Calculated properties

| Compound | Space group | Case | Theory | γ [mJ/(mol K²)] |
|---|---|---|---|---|
| Nb₄N₅ | I4/m, #87 | under uniaxial strain of +1.5% in the [100] direction | PBEsol+DMFT | 4.734 |
| Y3Ni2Ag3 | P-62m | - | PBEsol+DMFT | 13.928 |
| CuO₂F | C222₁, #20 | under biaxial strain of -3% in the (001) plane, other dimensions fixed | PBEsol+DMFT | 2.348 |
| Ti₄Ru₄C₃N | I4mm, #107 | - | PBEsol+DMFT | 18.32 |